{"formula": "orthorhombic CoMn11Ge4", "sg": "Pmm2", "case": "(0 1 1) facet", "xc": "r²SCAN", "surface energy [J/m²]": 1.15}
{"formula": "PuOF", "sg": "P4/nmm", "case": "(001) surface, ending in F over Pu", "xc": "r²SCAN", "surface energy [J/m²]": 0.89}